Calculated properties

Co6Ir2B (P42/m, tetragonal) by r2SCAN => G 68 GPa, Young's modulus E 184 GPa
Ca5InGa2 (I4/mcm, tetragonal) by r2SCAN (remark: metallic, and in good metals electrons carry most of the heat) => Pugh ratio (K/G) 1.58, longitudinal wave velocity 4.37 km/s, S-wave velocity VS 2.56 km/s, average speed of sound 2.84 km/s, Debye characteristic temperature 271 K, minimum lattice thermal conductivity 0.54 W m-1 K-1
La2Ni3Ir (R-3m, rhombohedral) by r2SCAN => compression modulus 129 GPa
ZrTi3Au4 (P4mm, tetragonal) by r2SCAN => n(Zr 4d) per atom summed over filled states 3.2, Zr 4d-band center vs. EF (occupied states) -2.12 eV, n(Ti 3d) per atom summed over filled states 2.9, Ti 3d-band center vs. EF (occupied states) -1.47 eV, n(Au 5d) per atom summed over filled states 9.6, Au 5d-band center vs. EF (occupied states) -5.15 eV